{"formula": "face-centered cubic Pd", "xc": "DFT-PBEsol", "unit cell volume (4 atoms) [Å³]": 58.10}
{"formula": "Ir1 Ni1 Ru1 Si3", "sg": "Pm", "xc": "MACE-MPA-0 (machine-learned potential)", "unit cell volume [Å³]": 155.0, "number of formula units Z": 2, "volume per atom [Å³]": 12.91}
{"formula": "Br1 Cl2 H3 I3 K3", "sg": "P1", "xc": "DFT-PBEsol", "unit cell volume (Z = 1) [Å³]": 436.7}
{"formula": "TaRhNiCu", "sg": "I-4m2", "xc": "DFT-r2SCAN", "unit cell volume (Z = 2) [Å³]": 106.0}
{"formula": "trirutile-type Li2MoF6", "sg": "P42/mnm", "xc": "r2SCAN+U+rVV10", "unit cell volume (18 atoms) [Å³]": 195.1, "volume per atom [Å³]": 10.84}
{"formula": "Al4 La1 Ni2 Zn1", "sg": "Immm", "xc": "DFT-r2SCAN", "unit cell volume [Å³]": 269.8, "number of atoms in the cell": 16}
{"formula": "Ge1 Li2 S4 Zn1", "sg": "Fmm2", "xc": "PET-MAD-S 1.6 (machine-learned potential)", "unit cell volume [Å³]": 631.7, "number of atoms in the cell": 32, "volume per atom [Å³]": 19.74}
{"formula": "Ag1 Rb1 Se1", "sg": "Cmcm", "xc": "DFT-r2SCAN", "unit cell volume [Å³]": 389.6, "number of formula units Z": 4, "volume per atom [Å³]": 32.47}
{"formula": "N2 Ti1 Zr1", "sg": "R-3m", "xc": "DFT-PBE", "unit cell volume (hexagonal axes, 24 atoms) [Å³]": 261.2}
{"formula": "In1 Sc1 Se2", "sg": "R-3m", "xc": "r2SCAN+rVV10", "unit cell volume (hexagonal axes, Z = 3) [Å³]": 300.1, "volume per atom [Å³]": 25.01}
{"formula": "BP", "sg": "R-3m", "xc": "PET-OMat-S+D3(BJ) (machine-learned potential)", "unit cell volume (hexagonal axes) [Å³]": 137.5, "number of atoms in the cell": 12, "volume per atom [Å³]": 11.46}
{"formula": "K6Mo2O9", "sg": "Fm-3m", "xc": "DFT-r2SCAN", "unit cell volume [Å³]": 1398, "number of formula units Z": 4}
{"formula": "Hg3 Mg1 Se1 Te3", "sg": "R3m", "xc": "DFT-HSE06", "unit cell volume (hexagonal axes, 24 atoms) [Å³]": 802.3}
{"formula": "GaRu2O6", "sg": "P321", "xc": "DFT-r2SCAN", "unit cell volume [Å³]": 273.8, "number of formula units Z": 3, "volume per atom [Å³]": 10.14}
{"formula": "Cu1 La3 Sn3", "sg": "C2/m", "xc": "DFT-r2SCAN", "unit cell volume (28 atoms) [Å³]": 805.8}
{"formula": "CsNi3S4", "sg": "P6/mmm", "xc": "r2SCAN+rVV10", "unit cell volume [Å³]": 180.2, "number of atoms in the cell": 8}
{"formula": "Ag2 Cu3 Ir1", "sg": "P2/m", "xc": "DFT-PBEsol", "unit cell volume [Å³]": 81.32, "number of atoms in the cell": 6}
{"formula": "As4 Ga2 In3 Sb1", "sg": "Cm", "xc": "MACE-MPA-0+D3(BJ) (machine-learned potential)", "unit cell volume [Å³]": 548.0, "number of formula units Z": 2, "volume per atom [Å³]": 27.40}
{"formula": "C8 Si7 Ti1", "sg": "P3m1", "xc": "DFT-HSE06", "unit cell volume [Å³]": 169.8, "number of atoms in the cell": 16, "volume per atom [Å³]": 10.61}
{"formula": "CsCl-type TaMo", "xc": "DFT-PBEsol", "unit cell volume (Z = 1) [Å³]": 32.53}
{"formula": "Mn3 Si1", "sg": "P63/mmc", "xc": "DFT (LDA)", "remark": "not the ground state; doubtful", "unit cell volume [Å³]": 82.75, "number of atoms in the cell": 8}
{"formula": "Pt1 S2 Te2 W1", "sg": "P-6m2", "xc": "PBE+D3(BJ)", "unit cell volume [Å³]": 126.0, "number of atoms in the cell": 6}
{"formula": "Ta5Nb3N8", "sg": "Amm2", "xc": "DFT-HSE06", "unit cell volume [Å³]": 335.3, "number of formula units Z": 2}
{"formula": "L12 Fe3Ga", "xc": "rMS-RPBEl", "unit cell volume (4 atoms) [Å³]": 47.99, "volume per atom [Å³]": 12.00}
{"formula": "Al2 In1 N4 Y1", "sg": "Pmm2", "xc": "PET-OMAD-S (machine-learned potential)", "unit cell volume (8 atoms) [Å³]": 101.5}
{"formula": "rutile CuF2", "sg": "P42/mnm", "xc": "DFT-PBEsol", "remark": "not the ground state", "unit cell volume [Å³]": 67.33, "number of atoms in the cell": 6, "volume per atom [Å³]": 11.22}
{"formula": "Mg3 O8 Zn5", "sg": "Imm2", "xc": "DFT-PBE", "unit cell volume [Å³]": 411.8, "number of formula units Z": 2}
{"formula": "C5 Ca2 Ta4", "sg": "P-3m1", "xc": "DFT-r2SCAN", "unit cell volume [Å³]": 150.5, "number of atoms in the cell": 11}
{"formula": "C1 N4 Ti2 W3", "sg": "P3m1", "xc": "PET-MAD-S 1.6 (machine-learned potential)", "unit cell volume (Z = 1) [Å³]": 100.3}
{"formula": "Ag1 Al2 Cu2", "sg": "P3m1", "xc": "DFT-HSE06", "unit cell volume [Å³]": 76.68, "number of formula units Z": 1}
{"formula": "La2WO5(O2)", "sg": "P3", "xc": "r2SCAN+rVV10", "unit cell volume [Å³]": 405.0, "number of formula units Z": 3}
{"formula": "In2GaPSb2", "sg": "Imm2", "xc": "MACE-MPA-0 (machine-learned potential)", "unit cell volume (Z = 2) [Å³]": 365.3}